DFT results

## Br<sub>3</sub>IRb<sub>4</sub> (space group Cmmm)
GAM results
computed E<sub>g</sub>^dir: 3.516 eV

## Li<sub>3</sub>BaReN<sub>3</sub> (lithium barium rhenium nitride) (space group R-3)
r²SCAN results
electric field gradient V<sub>zz</sub> at N: -2.30 ×10²¹ V/m²
quadrupole asymmetry parameter for nitrogen: 0.37
size of the N NMR quadrupolar coupling C<sub>Q</sub>: 1.14 MHz
highest N NQR frequency: 0.961 MHz

## MgCd<sub>2</sub>ZnO<sub>4</sub> (magnesium cadmium zinc oxide) (space group P3m1)
PBEsol results
min. optical phonon freq. at Γ (imag. as negative): 36.73 cm^-1
isotropic average of the lattice thermal conductivity tensor at 300 K: 8.378 W/m·K
300 K lattice thermal conductivity (LTC) transverse to the c axis: 10.48 W/m·K
Tr(κ<sub>L</sub>)/3 at 300 K with zero isotopic mass variance: 8.667 W/m·K

## YAlWO<sub>6</sub> (yttrium aluminum tungsten oxide) (space group P-31c), p-type carriers
HSE06 + spin-orbit coupling results
absolute Seebeck coefficient S(T = 600 K) at doping level N = 1e+18 cm⁻³: 811 μV K⁻¹
absolute Seebeck coefficient S(T = 600 K) at doping level N = 1e+19 cm⁻³: 613 μV K⁻¹
absolute Seebeck coefficient S(T = 600 K) at doping level N = 1e+20 cm⁻³: 415 μV K⁻¹
absolute Seebeck coefficient S(T = 600 K) at doping level N = 1e+21 cm⁻³: 218 μV K⁻¹

## a-As<sub>47</sub>Se<sub>31</sub>Ge<sub>22</sub>
r²SCAN+rVV10 results
remark: a learned potential made the glass
density: 4.677 g/cm^3
Young's modulus E: 27.5 GPa
mean coordination: 2.92
average bond length: 2.454 angstrom
E<sub>form</sub>: -0.0139 eV/atom

## CsK<sub>2</sub>Ag<sub>3</sub>As<sub>2</sub> (cesium potassium silver arsenide) (space group R-3m)
strained cells' levels (r²SCAN, without spin-orbit coupling) results
valence-band deformation potential: 1.5 eV

## hcp Tc (space group P63/mmc)
r²SCAN+rVV10 results
weighted surface energy γ̄ (Wulff shape): 3.208 J/m2
proportion of the equilibrium particle surface occupied by the dominant facet type: 18 %
equilibrium morphology flatness: 1.06
crystal elongation from the Wulff construction: 1
sphericity (Wulff construction): 0.96
nanoparticle formation energy (size 5 nm): 0.352 eV/atom

## CuInSn intermetallic (space group P4<sub>2</sub>/mmc)
PBEsol results
DOS within ~0.2 eV of E<sub>F</sub>: 0.346 states/eV per atom
direction-averaged ω<sub>p</sub>: 7.641 eV
bare in-plane plasma frequency ω<sub>p</sub>,ab: 7.758 eV
Drude ħω_p (c-axis component): 7.403 eV
bulk resistivity × MFP, directional mean: 9.983 10⁻¹⁶ Ω m²
product of resistivity and electron mean free path in the ab plane: 9.693 10⁻¹⁶ Ω m²

## MgCdSSe (space group Pmc21)
r²SCAN results
computed electronic band gap: 2.38 eV

## β-LiUO2(AsO4) (space group P-1)
r²SCAN results
modulus of rigidity (G): 22.9 GPa
elastic modulus: 59.5 GPa
Poisson coefficient: 0.30
density: 5.29 g/cm^3
bulk modulus B: 42.2 GPa
universal anisotropy factor A<sub>U</sub>: 1.6

## AgNaIn<sub>2</sub>S<sub>4</sub> (silver sodium indium sulfide) (space group I-42m)
HSE06 results
CBM effective mass: 0.22 m_e

## Hf<sub>3</sub>Se<sub>4</sub> (hafnium selenide) (space group P6<sub>3</sub>/m), (10-10) surface
r²SCAN results
surface energy σ: 0.71 J/m2

## Sc<sub>2</sub>MgTiO (scandium magnesium titanium oxide) (space group P4/mmm)
r²SCAN results
g(E<sub>F</sub>): 0.37 per eV per atom

## BeCd<sub>3</sub>S<sub>2</sub>Se<sub>2</sub> (space group R3m)
PBEsol results
min. optical phonon freq. at Γ (imag. as negative): 27.96 cm^-1

## CaPt<sub>2</sub>Bi<sub>2</sub> intermetallic (space group P2<sub>1</sub>/m)
r²SCAN+rVV10 results
product of resistivity and electron mean free path along the least favourable axis: 46.8 ×10⁻¹⁶ Ω m²

## Sc2Rh5P2 (space group P4/mmm), (101) surface, ending in half a plane of Rh over Sc, P, 2 Rh and ScRh
r²SCAN results
workfunction: 4.16 eV